Simulation summary

[r2SCAN meta-GGA] HfNiSb (F-43m): imaginary part of the interband dielectric function at 0.5 eV = 10, imaginary part of the interband dielectric function at 0.75 eV = 5.6, imaginary part of the interband dielectric function at 1 eV = 5.9, imaginary part of the interband dielectric function at 1.25 eV = 6.4, imaginary part of the interband dielectric function at 1.5 eV = 6.0, imaginary part of the interband dielectric function at 2 eV = 6.2
[r2SCAN meta-GGA] LiPaPt6 (P4/mmm): imaginary part of the interband dielectric function at 3 eV = 19, imaginary part of the interband dielectric function at 5 eV = 11
[r2SCAN meta-GGA] Mg4Ir7Sb6 (Im-3m): imaginary part of the interband dielectric function at 0.5 eV = 23, imaginary part of the interband dielectric function at 0.75 eV = 17, imaginary part of the interband dielectric function at 1 eV = 23, imaginary part of the interband dielectric function at 1.25 eV = 14, imaginary part of the interband dielectric function at 1.5 eV = 16, imaginary part of the interband dielectric function at 2 eV = 21
[r2SCAN meta-GGA] Mg4PdSn3 (P4/mmm): imaginary part of the interband dielectric function at 0.5 eV = 97, imaginary part of the interband dielectric function at 0.75 eV = 53, imaginary part of the interband dielectric function at 1 eV = 35, imaginary part of the interband dielectric function at 1.25 eV = 36, imaginary part of the interband dielectric function at 1.5 eV = 28, imaginary part of the interband dielectric function at 2 eV = 10
[r2SCAN meta-GGA] BaPdGa (P2_13): imaginary part of the interband dielectric function at 3 eV = 9.5, imaginary part of the interband dielectric function at 5 eV = 3.2
[r2SCAN meta-GGA] La3Pd7Au2 (R-3m): imaginary part of the interband dielectric function at 3 eV = 15, imaginary part of the interband dielectric function at 5 eV = 7.7
[r2SCAN meta-GGA] Sc4Pt5Al (P4/mmm): imaginary part of the interband dielectric function at 3 eV = 3.9, imaginary part of the interband dielectric function at 5 eV = 16
[r2SCAN meta-GGA] CaCuAu (P-6m2): imaginary part of the interband dielectric function at 3 eV = 9.4, imaginary part of the interband dielectric function at 5 eV = 3.1